Simulation summary

Q: What does HSE06 hybrid DFT give for K3Cr(CO3)(PO4) (#11)?
A: The calculated band-gap energy is 4.01 eV.

Task: estimate the r2SCAN meta-GGA result for Sr2PdCuP2 (#187).
Answer: Vzz(Sr) -3.00 ×10²¹ V/m², ηQ(Sr) 0.00, magnitude of the Sr quadrupole coupling constant 22.1 MHz, Sr NQR frequency ν_NQR (highest line) 3.69 MHz, Vzz(Cu) 9.99 ×10²¹ V/m² and ηQ(Cu) 0.00

Q: What does DFT (PBEsol) give for Y2Pt3PdAl2 (#156)?
A: The wavenumber of the lowest-lying optical phonon at the Brillouin zone centre (negative if imaginary) is 67.46 cm-1, the basal-plane resistivity due to electron-phonon scattering at 300 K is 15.72 μΩ·cm, the c-axis resistivity due to electron-phonon scattering at 300 K is 28.01 μΩ·cm, the electron-phonon mass enhancement parameter λ is 0.326 and the electron MFP at 300 K is 8.550 nm.

Task: estimate the r2SCAN with HSE06 band edges result for La on Ca's site in Ca2Ge (Pnma) (site 4c at 0.02 0.25 0.18, in the growth that favours it most).
Answer: defect formation enthalpy with the Fermi energy at midgap 0.08 eV

Q: What does r2SCAN with HSE06 band edges give for a S-on-N substitution in B1 AlN?
A: The spectral width of the emission at T = 300 K (h⁺ capture, initial q = 0) is 0.53 eV.

Task: estimate the r2SCAN meta-GGA result for In3S (#166) (lattice parameters set to In3Se values).
Answer: basal-plane resistivity due to electron-phonon scattering at 300 K 44.41 μΩ·cm, c-axis resistivity due to electron-phonon scattering at 300 K 49.85 μΩ·cm, electron-phonon mass enhancement parameter λ 1.067 and electron MFP at 300 K 4.155 nm

Q: What does r2SCAN meta-GGA give for Ga3SiCN3 (#6)?
A: The hole effective mass along the b axis is 0.39 m_0, the hole mass along the a-axis is 2.0 m_0 and the hole effective mass along the c axis is 2.2 m_0.

Task: estimate the r2SCAN meta-GGA result for TiWP (#189).
Answer: maximum ρλ over the transport axes 39.3 ×10⁻¹⁶ Ω m²

Task: estimate the HSE06 hybrid DFT result for Ni3PtO6 (#14).
Answer: calculated Eg (one spin channel) 2.68 eV

Q: What does r2SCAN+rVV10 give for I4/mmm Bi2O2Se(103) deposited on C2/c SnNb2O6(11-1)?
A: The work of separation per unit area is 0.91 J m⁻², the shortest interatomic distance across the interface is 2.05 angstrom and the interfacial dipole energy is -0.83 eV.

Task: estimate the r2SCAN with HSE06 band edges result for a P-on-Si substitution in Cu2ZnSiTe3S (#8).
Answer: 0–0 transition energy for electron capture starting from charge state +1 0.61 eV, Franck–Condon relaxation energy on electron trapping by the +1 charge state 0.20 eV, mean phonon energy Eph for capture of an electron by the +1 charge state 23 meV, lower-bound Huang-Rhys factor for capture of an electron by the defect with charge +1 8.9, classical nonradiative multiphonon (NMP) barrier for electron capture in charge state +1 0.21 eV and PL band maximum ħω_max for radiative capture of a CBM electron in charge state +1 0.41 eV

Task: estimate the r2SCAN meta-GGA result for Ag2B2SeS3 (#5).
Answer: high-frequency dielectric constant ε∞ 7.42, ε_ionic 2.52, refractive index 2.72, birefringence magnitude 0.217, reflectance in the transparent region below the gap 0.214 and electronic contribution to the polarizability 21.9 Å³ per formula unit

Task: estimate the r2SCAN meta-GGA result for La6Co5GeC5 (#2).
Answer: crystallographic density Dx 7.10 g/cm^3, energy above the convex hull of competing phases 100 meV atom⁻¹, cohesive energy 5.48 eV per atom and DOS(EF) 0.41 per eV per atom

Task: estimate the r2SCAN meta-GGA result for Mg3Rh2Pt (#123).
Answer: width of the hyperbolic region 0.00 eV and average imaginary part of the interband relative permittivity (800–2500 nm) 33

Q: What does HSE06 with spin–orbit coupling give for free holes in BiCdO2Cl (#11)?
A: The S at carrier concentration 1e+18 cm⁻³ and T = 600 K is 731 uV/K, the S at carrier concentration 1e+19 cm⁻³ and T = 600 K is 532 uV/K, the S at carrier concentration 1e+20 cm⁻³ and T = 600 K is 336 uV/K and the S at carrier concentration 1e+21 cm⁻³ and T = 600 K is 153 uV/K.

Q: What does r2SCAN meta-GGA give for Pd8As (I4/mmm)?
A: The average volume of palladium atoms by Bader partitioning is 14.9 Å^3 and the average volume of arsenic atoms by Bader partitioning is 14.9 Å^3.

Q: What does r2SCAN with spin–orbit coupling give for tetragonal SrBi2Ta2O9?
A: The r²SCAN bandgap including SOC is 2.27 eV.
In the lab, SrBi2Ta2O9 (Cmc21) shows a band gap of 3.94 eV (photoconductivity).

Task: estimate the vdW-DF3-opt1 result for HgZn2SeTe2 (C222).
Answer: density of states N(E) averaged over approximately EF ± 0.4 eV 0.057 states/eV per atom

Q: What does PBEsol with spin–orbit coupling give for NiPtSi2 (#11)?
A: The ΔSC is 0.045 meV, the London penetration depth λL is 51 nm, the coherence length in the superconducting state is 1700 nm, the Sommerfeld constant γ including the electron-phonon factor (1 + λ) is 5.5 mJ/(K² mol of formula units), the N_↑(EF) + N_↓(EF) is 0.42 per eV per atom and the ħΩ_p is 4.5 eV.

Task: estimate the r2SCAN+rVV10 result for Tl2Ce2NpS6 (#12).
Answer: E_above_hull 69 meV atom⁻¹, cohesive energy 5.04 eV per atom, crystallographic density Dx 5.70 g/cm^3 and formation energy with SOC -1.659 eV per atom

Task: estimate the r2SCAN meta-GGA result for VCoNiZn (#99).
Answer: interband contribution to ε2 at 0.5 eV 33, interband contribution to ε2 at 0.75 eV 34, interband contribution to ε2 at 1 eV 25, interband contribution to ε2 at 1.25 eV 23, interband contribution to ε2 at 1.5 eV 24 and interband contribution to ε2 at 2 eV 24

Q: What does r2SCAN meta-GGA give for Li3CrV2Se6 (C2/m)?
A: The Cr 3d partial density of states at the Fermi level per eV per Cr atom is 0.053, the V 3d partial density of states at the Fermi level per eV per V atom is 0.97 and the Se 4p partial density of states at the Fermi level per eV per Se atom is 0.17.

Task: estimate the r2SCAN+U result for the random-alloy phase of CaV0.875Sn0.125O3 (#62).
Answer: formation energy from the elements -2.89 eV per atom

Task: estimate the r2SCAN+D3(BJ)-ATM result for SrGeSb2O8 (#12).
Answer: average electronic part of the relative permittivity 3.514 and polarization-averaged long-wavelength refractive index 1.875

Task: estimate the r2SCAN+rVV10 with HSE06 band edges result for a H interstitial defect in Al4(P2S6)3 (#5) (growth conditions giving the lowest defect formation energy).
Answer: defect formation enthalpy with the Fermi energy at midgap 1.30 eV

Q: What does r2SCAN meta-GGA give for La3UO6Cl3 (P63/m) (at 600 K)?
A: The κL along a is 0.77 W/(m K), the lattice thermal conductivity κl in the b direction is 0.77 W/(m K) and the phonon thermal conductivity parallel to c is 1.7 W/(m K).

Task: estimate the r2SCAN with spin–orbit coupling result for holes in Zn4TeSe3 (R3m) (remark: The undoped crystal's own electrons and holes change the coefficient by 10 μV/K or more up to 10¹⁸ per cm³ at 900 K, and the second set's often at heavier doping and lower temperature too. Those values hang on the gap, and on giving electrons and holes the same relaxation time. r2SCAN usually makes a gap too narrow. HSE06 gives these bands a gap of 1.24 eV).
Answer: peak relaxation-time-normalized power factor at 300 K 3.8 ×10¹⁰ W/(m K² s), peak relaxation-time-normalized power factor at 600 K 6.7 ×10¹⁰ W/(m K² s) and peak relaxation-time-normalized power factor at 900 K 9.3 ×10¹⁰ W/(m K² s)

Task: estimate the HSE06 hybrid DFT result for Cd4Zn2SeS3Te2 (#5).
Answer: calculated smallest valence-to-conduction band gap at the same k-point 1.479 eV

Q: What does r2SCAN+rVV10 give for KHf3N4 (P63/mmc)?
A: The volume is 13.2 Å³ per atom.

Task: estimate the MACE-MPA-0 (machine-learned potential) result for Sc2Rh3Ge (#166).
Answer: bulk elastic modulus 145 GPa

Q: What does r2SCAN meta-GGA give for the (201) Zr4ON3 surface (#65)?
A: The E_vac − EF is 2.00 eV.

Q: What does DFT (PBEsol) give for Mg5Li (#189) (lattice parameters set to Mg5Zn values)?
A: The basal-plane resistivity due to electron-phonon scattering at 300 K is 5.882 μΩ·cm, the c-axis resistivity due to electron-phonon scattering at 300 K is 4.851 μΩ·cm, the electron-phonon mass enhancement parameter λ is 0.207 and the electron MFP at 300 K is 24.46 nm.